Simulation summary

PBE run on orthorhombic CuGaAsBr (I212121) finished: volume of the conventional unit cell (Z = 4) = 393.5 Å³, volume per atom = 24.59 Å³
r²SCAN+rVV10 run on orthorhombic Ca5In2Sb6 (Pbam) finished: volume of the conventional unit cell (26 atoms) = 785.2 Å³
PBEsol run on tetragonal TlAlBi2 (P4/mmm) finished: volume of the conventional unit cell = 109.1 Å³, number of formula units Z = 1
LDA run on rhombohedral Na2TaNbO6 (R3) finished: volume of the conventional unit cell (hexagonal axes) = 372.4 Å³, number of formula units Z = 3